r²SCAN+U+rVV10 gives CaVBr4 (space group C2/m) a magnetic moment per atom of 0.00 μB per atom.
r²SCAN predicts that CaHfSi2O7 (space group C2) (at 600 K) has a κph of 1.9 W/(m K), a phonon thermal conductivity of the isotopically pure crystal of 1.9 W/(m K), a κL at 100 nm grain size of 1.7 W/(m K), a thermal diffusivity of the lattice of 0.64 mm²/s, a constant-volume heat capacity of 2.96 MJ/(m³ K) and a heat-capacity-weighted anharmonic phonon linewidth as a percentage of frequency of 7.7.
r²SCAN+rVV10 with HSE06 band edges predicts that a vertical PtSeTe/MoSeS heterostructure of monolayers (remark: this method failed a lab check: barrier for holes) has a VBO (MoSeS − PtSeTe) of -1.336 eV.
r²SCAN predicts that the (100) surface of Rb2KOCl (space group Cmcm) (4.1 Å film) has a surface ionization potential of 1.84 eV.